Computed values

When Gd₃Pd₂Rh₄In₃ intermetallic in #44 is calculated with HISS (remark: doubtful: the cell and its end members may not have kept one structure), the ΔE_mix vs. Fm-3m GdPd₂In and Fm-3m GdRh₂In is 45.38 meV atom⁻¹.